Computed values

Within r²SCAN, orthorhombic La1 P1 S1 in Pnma is found to have a r2SCAN band gap before spin-orbit correction of 0.49 eV.
dimorphite (As4S3) in Pnma (temperature: 600, bands: hse06, doping: 21) was studied in r²SCAN's bands fitted to HSE06's (with spin-orbit coupling), where its band gap (+) or band overlap (−) of the band structure used, in HSE06 with SOC equals 2.77 eV.
Within r²SCAN, rhombohedral B1 Be2 Cs1 F2 O3 in R32 is found to have a principal component of the electric field gradient at the cesium site of 2.56 ×10²¹ V/m², an EFG asymmetry parameter η at the Cs site of 0.00, a magnitude of the Cs quadrupole coupling constant of 0.212 MHz, a highest NQR transition frequency for Cs of 0.045 MHz, a principal component of the electric field gradient at the beryllium site of -0.134 ×10²¹ V/m² and an EFG asymmetry parameter η at the Be site of 0.00.
Ni on Ag's site in BaSrAg2Te2F2 in P4mm was studied in HSE, where its donor level (+1/0) above E_v equals 0.41 eV, its donor level (+1/0) below E_c equals 1.88 eV, its acceptor level (0/−1) above E_v equals 2.21 eV and its acceptor level (0/−1) below E_c equals 0.07 eV.
orthorhombic Cu1 Ge1 Ni14 in Amm2 was studied in r²SCAN, where its mean Bader charge on nickel atoms equals -0.01 e, its mean Bader charge on copper atoms equals 0.03 e and its mean Bader charge on germanium atoms equals 0.16 e.
Within HSE, Rb4Pd2PoSe2S in Pmma is found to have a theoretical direct band gap of 2.08 eV.
Within r²SCAN, Ca3NiCu2 in Pnma is found to have a mean Bader charge on calcium atoms of 1.28 e, a mean Bader charge on nickel atoms of -1.10 e and a mean Bader charge on copper atoms of -1.38 e.
Within r²SCAN, monoclinic Ca2 O6 Sb1 Tl3 in C2/m is found to have a volume per atom of 16.1 A^3/atom.
Within r²SCAN, rhombohedral Cu1 I1 O2 Sr2 in R-3m (-2.4% biaxial strain in the (0001) plane, other dimensions held) is found to have a ΔE vs. the undeformed cell of 11.92 meV atom⁻¹ and an average in-plane stress (σ_xx + σ_yy)/2 (tensile > 0) of -3.299 GPa.
monoclinic Ba2 Pd2 Sb1 in C2/c was studied in r²SCAN+rVV10, where its principal component of the electric field gradient at the barium site equals 8.38 ×10²¹ V/m², its EFG asymmetry parameter η at the Ba site equals 0.84, its magnitude of the Ba quadrupole coupling constant equals 47.8 MHz, its highest NQR transition frequency for Ba equals 26.6 MHz, its principal component of the electric field gradient at the palladium site equals 16.1 ×10²¹ V/m² and its EFG asymmetry parameter η at the Pd site equals 0.32.
trigonal Ga2 Ir2 Sc1 Sr1 in P-3m1 was studied in r²SCAN, where its mass density equals 8.935 g/cc, its nearest-neighbor distance averaged over all atoms equals 2.722 Å, its unit-cell parameter a equals 4.376 Å, its lattice constant c equals 7.357 Å and its average distance from the Ir site to its 7 nearest neighbors equals 2.646 Å.
triclinic Cl8 Fr3 Pu2 in P-1 was studied in r²SCAN+U, where its minimum Pu–Cl interatomic distance equals 2.75 Å and its minimum Fr–Cl interatomic distance equals 3.47 Å.
Silicon replacing boron (SiB) in monoclinic B3 Ho1 Li6 O9 in P21/c (site 4e at 0.06 0.62 0.69) was studied in HSE (remark: 4f levels left out), where its transition level (+1/−1) above E_v equals 4.59 eV and its transition level (+1/−1) below E_c equals 2.00 eV.
Within r²SCAN with HSE06 band edges, lithium replacing magnesium (LiMg) in tetragonal Ag1 In1 Mg2 S4 in I-42m (in the growth that favours it most) (remark: further charges may be stable) is found to have a defect formation energy E^f for a mid-gap Fermi level of 0.37 eV.
Within r²SCAN+rVV10, Cs3CeSc2S6 in C2/m is found to have a principal component of the electric field gradient at the scandium site of 0.68 ×10²¹ V/m², an EFG asymmetry parameter η at the Sc site of 0.13, a magnitude of the Sc quadrupole coupling constant of 3.62 MHz and a highest NQR transition frequency for Sc of 0.773 MHz.
Within r²SCAN+rVV10, amorphous 50.4In2O3-49.6ZnO (mol%) (remark: a learned potential made the glass) is found to have a ρ of 6.50 g/cc.